First-principles data

Within DFT (PBEsol), Mg2CaSbAs in P3m1 (3/3 superlattice) is found to have an enthalpy of formation of -0.81 eV per atom.